| compound | space group | theory | result |
|---|---|---|---|
| Mo6HoSe8 | R-3 | r²SCAN | cell volume (hexagonal axes) 921.6 Å³; number of formula units Z 3 |
| Hg2CdSeTe2 | Imm2 | r²SCAN | cell volume 399.5 Å³; number of formula units Z 2 |